First-principles data

With r2SCAN meta-GGA, we obtain for the (100) surface of NbRu (P4/mmm) (ending in Nb over Ru and, on the other side, ending in Ru over Nb) a mean surface excess energy per unit area of 2.60 J/m^2 and a mean surface stress (f$_{xx}$ + f$_{yy}$)/2 (tension positive) of 1.9 N/m.
With r²SCAN+rVV10, we obtain for amorphous Hf78Sc22 oxide (remark: a learned potential made the glass) a site-averaged Hf Born charge of 4.96 e, a site-averaged O Born charge of -2.49 e and a site-averaged Sc Born charge of 3.82 e.
With r2SCAN meta-GGA, we obtain for YGa2Bi (P4/mmm) a maximum ρλ over the transport axes of 16.1 ×10⁻¹⁶ Ω m².
With DFT (PBEsol), we obtain for beryllium on the aluminum site in tetragonal RuAl$_{2}$ (I4/mmm, no. 139) (1 in 18) a substitution energy of 0.8 eV.
Calculations on triclinic ordered Li$_{2}$SnSe$_{1.5}$S$_{0.5}$Te (P1, no. 1) with HSE06 hybrid DFT yield a mean atomic volume of 27 Å3/atom.
Calculations on orthorhombic AgScZrS$_{4}$ (Imma, no. 74) (at 300 K) with r2SCAN meta-GGA yield an a-axis lattice thermal conductivity of 2.5 W/(m K), a b-axis lattice thermal conductivity of 2.2 W/(m K) and a lattice thermal conductivity κ$_{l}$ in the c direction of 2.1 W/(m K).
Calculations on hexagonal VSn (P6/mmm, no. 191) with TPSS yield a computed bandgap of 0.0 eV.
Calculations on tetragonal ordered HfCoIrGa$_{0.5}$Al$_{0.5}$ (P-4m2, no. 115) with r2SCAN meta-GGA yield a η$_{Q}$(Co) of 0.90, a magnitude of the Co quadrupole coupling constant of 2.67 MHz, a position of the highest-frequency peak in the cobalt NQR spectrum of 0.522 MHz, a V$_{zz}$ at the Ga nucleus of 0.07 ×10²¹ V/m² and a η$_{Q}$(Ga) of 0.00.
Calculations on magnesium on the yttrium site in rhombohedral CaY$_{2}$ZrO$_{6}$ (R3, no. 146) (site 3a at 0 0 0.22, in the growth that favours it most) with r²SCAN with HSE06 band edges yield a ΔE$_{f}$(q = +2) with the Fermi energy at the VBM of 0.70 eV, a ΔE$_{f}$(q = 0) with the Fermi energy at the VBM of 1.94 eV and a ΔE$_{f}$(q = -1) with the Fermi energy at the VBM of 3.37 eV.
With r2SCAN meta-GGA, we obtain for orthorhombic HfIrPtCu (Pmmm, no. 47) a η$_{Q}$(Hf) of 0.54, a V$_{zz}$ at the Cu nucleus of -2.59 ×10²¹ V/m² and a η$_{Q}$(Cu) of 0.32.
With r2SCAN meta-GGA, we obtain for tetragonal MgNi$_{3}$Zn$_{4}$ (P4/mmm, no. 123) a width of the photon-energy range with hyperbolic dispersion of 0.00 eV and an average imaginary part of the interband relative permittivity (800–2500 nm) of 28.
With r²SCAN+SOC, we obtain for electrons in Ta2Co2AlSb (I-42d) (remark: The undoped crystal's own electrons and holes change the coefficient by 10 μV/K or more up to 10¹⁸ per cm³ at 900 K, and the second set's often at heavier doping and lower temperature too. Those values hang on the gap, and on giving electrons and holes the same relaxation time. HSE06 gives these bands a gap of 1.31 eV) a peak thermoelectric power factor per relaxation time at 300 K of 12 ×10¹⁰ W/(m K² s), a peak thermoelectric power factor per relaxation time at 600 K of 35 ×10¹⁰ W/(m K² s) and a peak thermoelectric power factor per relaxation time at 900 K of 62 ×10¹⁰ W/(m K² s).
Calculations on AlCrSbO6 (P42nm) (at 300 K) with r²SCAN+U yield a median phonon mean free path for heat conduction of 62 nm, a median speed of heat-carrying phonons of 4.2 km/s and a κ-weighted median phonon relaxation time of 12 ps.
With r²SCAN+rVV10+SOC, we obtain for La2Cu2AlInGa4 (Pmm2) a ΔH$_{f}$ of -0.6 eV per atom.
Calculations on hexagonal BaAl$_{5}$ (P6/mmm, no. 191) (on the lattice of BaGa5) with DFT (PBEsol) yield a ρλ product along [001] of 25.59 10⁻¹⁶ Ω m².
Calculations on monoclinic Rb$_{3}$Co(CN)$_{6}$ (P2$_{1}$/c, no. 14) with r2SCAN meta-GGA yield an effective electron mass at 3° to the [101] direction of 28 m0 and an effective mass of electrons along the crystallographic b axis of 48 m0.
With r2SCAN meta-GGA, we obtain for orthorhombic LaNbNi$_{2}$Sn$_{2}$ (Pmn2$_{1}$, no. 31) a number of electrons in occupied 5d states per La atom of 2.4, a normalized first moment of the occupied La 5d projected density of states about the VBM of -2.04 eV, a number of electrons in occupied 4f states per La atom of 0.2, a normalized first moment of the occupied La 4f projected density of states about the VBM of -1.54 eV, a number of electrons in occupied 4d states per Nb atom of 4.2 and a normalized first moment of the occupied Nb 4d projected density of states about the VBM of -2.24 eV.
Calculations on hexagonal Ba$_{7}$Sc$_{6}$Al$_{2}$O$_{19}$ (P6$_{3}$/mmc, no. 194) with r²SCAN shifted to the HSE06 gap yield an ordinary refractive index at 589 nm of 1.96 and a c-axis refractive index at 589 nm of 2.01.
With PET-OMat-S (machine-learned potential), we obtain for orthorhombic Cu$_{2}$GeS$_{3}$ (Cmc2$_{1}$, no. 36) a ΔH$_{f}$ of -0.3 eV per atom. In the lab, Cu2GeS3 (Cc) shows a formation enthalpy of -213.7 kJ/mol (298 K, EMF).
With r²SCAN with HSE06 band edges, we obtain for NbGe2 on GaAs(001) (remark: this method failed a lab check: a barrier's change between two contacts on one III–V crystal; this method failed a lab check: a barrier's change between two nitrides or other such compounds on Si or Ge) an n-type Schottky barrier of 0.709 eV and a p-type Schottky barrier of 0.517 eV.
With r2SCAN meta-GGA, we obtain for hexagonal Y$_{2}$Mg$_{6}$Zr (P6/mmm, no. 191) an elastic tensor component C$_{11}$ of 103 GPa, an elastic tensor component C$_{12}$ of 21.7 GPa, an elastic tensor component C$_{13}$ of 22.3 GPa, an elastic tensor component C$_{33}$ of 74.6 GPa and an elastic tensor component C$_{44}$ of 20.2 GPa.
With r2SCAN meta-GGA, we obtain for FeSi-type RuSi (P213) a calculated density of 8.24 g/cm3, a signed distance to the hull of all other phases (positive above) of -77 meV atom⁻¹ and a cohesion energy of 6.13 eV per atom. In experiments on RuSi (P213), the density is 8.25 g/cm³ (FeSi type).
With r2SCAN meta-GGA, we obtain for rhombohedral Y$_{2}$(CN$_{2}$)$_{3}$ (R-3c, no. 167) an rms displacement of Y along c at 298 K of 0.077 Å, a root-mean-square displacement of yttrium perpendicular to the c axis at 298 K of 0.098 Å, an rms displacement of C along c at 298 K of 0.084 Å, a root-mean-square displacement of carbon perpendicular to the c axis at 298 K of 0.115 Å, an rms displacement of N along c at 298 K of 0.090 Å and a root-mean-square displacement of nitrogen perpendicular to the c axis at 298 K of 0.135 Å.
Calculations on tetragonal La$_{2}$Zn$_{7}$Ga (P-4m2, no. 115) with r2SCAN meta-GGA yield a V$_{zz}$ at the La nucleus of 6.38 ×10²¹ V/m², a η$_{Q}$(La) of 0.38, a magnitude of the La quadrupole coupling constant of 31.8 MHz, a position of the highest-frequency peak in the lanthanum NQR spectrum of 6.71 MHz, a V$_{zz}$ at the Ga nucleus of -5.55 ×10²¹ V/m² and a η$_{Q}$(Ga) of 0.00.
With DFT-LDA, we obtain for monoclinic Ga$_{2}$Al$_{4}$Sb$_{5}$As (Cm, no. 8) (remark: doubtful: it includes the strain energy of another functional's geometry) a ΔH$_{f}$ of -0.2 eV per atom.
Calculations on tetragonal BaPbRuGe$_{2}$ (I4mm, no. 107) with HSE06 hybrid DFT yield a mean atomic volume of 24 Å3/atom.
Calculations on monoclinic YCmCl$_{6}$ (C2, no. 5) with r²SCAN+rVV10 yield a minimum yttrium–chlorine bond distance d$_{min}$ of 2.64 Å and a Cm–Cl nearest-neighbor distance of 2.71 Å.
With r2SCAN meta-GGA, we obtain for tetragonal Y$_{5}$Zn$_{2}$Sn (I4/mcm, no. 140) a Fermi-level density of states g(E$_{F}$) in the presence of SOC of 0.55 per eV per atom.
With r2SCAN meta-GGA, we obtain for monoclinic Ca$_{3}$Rh$_{3}$Ge$_{8}$ (C2/m, no. 12) a L* of 79, a colour parameter a* of 0.00, a b* of 4 and a CIE 1976 a,b chroma of 4.
Calculations on monoclinic Ba$_{2}$AcMoO$_{6}$ (P2$_{1}$/c, no. 14) with r²SCAN+U yield a site-resolved magnetic moment (Mo) of 0.54 Bohr magnetons.
Calculations on nitrogen on the sulfur site in tetragonal Sr$_{3}$Te$_{2}$S (I4/mmm, no. 139) (in the growth that favours it most) with r²SCAN+rVV10 with HSE06 band edges yield a ΔE$_{f}$(q = +3) with the Fermi energy at the VBM of 0.68 eV, a ΔE$_{f}$(q = +2) with the Fermi energy at the VBM of 0.71 eV, a ΔE$_{f}$(q = 0) with the Fermi energy at the VBM of 1.92 eV and a ΔE$_{f}$(q = -1) with the Fermi energy at the VBM of 2.91 eV.
Calculations on orthorhombic Hf$_{2}$Zn$_{2}$Al (Cmmm, no. 65) with r2SCAN meta-GGA yield a bulk elastic modulus of 122 GPa.